Computed values

[G₀W₀@r²SCAN] AgCr3O8 (C2/m, no. 12), start: r²SCAN: r2SCAN+G0W0 band gap = 2.17 eV, smallest same-spin direct gap from G0W0 on top of r²SCAN = 2.19 eV, splitting between majority- and minority-spin conduction band minima in r²SCAN-based G0W0 = 0.00 eV, quasiparticle spin splitting of the VB edge in r²SCAN-based G_0W_0 = 0.00 eV